First-principles data

* LaTa$_{3}$O$_{9}$ (C2/m, No. 12): DFT (r2SCAN) mean electron mass 0.52 electron masses